First-principles data

Gd2FeSc2Cl4 in Cc by DFT (r2SCAN) (remark: the magnetic order is undecided) -> magnetic moment per atom 0.00 μB/atom